formula & symmetry & observed & method & result \\
\hline
NiIr$_{3}$ & P$\bar{6}$m2, hexagonal & - & PET-OMAD-S (machine-learned potential) & incompressibility 331 GPa \\
ordered K$_{0.25}$Na$_{0.75}$S & Pmm2, orthorhombic & - & DFT (r2SCAN) & net spin moment 0.00 μ_B/atom \\
chalcopyrite CuGaSe2 & I-42d & hole mass = 1.2 m_e & a calculation of effective masses (r2SCAN on HSE06's structure, without spin-orbit coupling) & effective hole mass m$_{h}$* along the direction of smallest mass 0.48 m_e; m$_{h}$* along the heaviest direction 0.80 m_e; VB1–VB2 splitting at the VBM 0.12 eV; closest approach in energy of the next band to the lowest conduction band in the vicinity of the CBM 1.55 eV; minimum energy spacing between the highest and second-highest valence bands near the band edge 0.04 eV; magnitude of the exchange splitting of the conduction band edge 0.00 eV \\
La2YAl3 & P63/mmc & - & DFT (r2SCAN) & E$_{form}$ -0.43 eV per atom \\